r2SCAN with HSE06 band edges predicts that an YAg/ZnO (10$\bar{1}$0) Schottky contact (remark: this method failed its lab check) has an electron barrier of -0.12 eV and a hole barrier of 2.62 eV.
r2SCAN+SOC predicts that holes in LiNb3O8 [Cmcm] (remark: The holes are so heavy that they may hop rather than move in bands, which the calculation assumes) has a Seebeck coefficient at 600 K (doping 1e+18 per cm³) of 792 μV/K, a Seebeck coefficient at 600 K (doping 1e+19 per cm³) of 594 μV/K, a Seebeck coefficient at 600 K (doping 1e+20 per cm³) of 395 μV/K and a Seebeck coefficient at 600 K (doping 1e+21 per cm³) of 196 μV/K.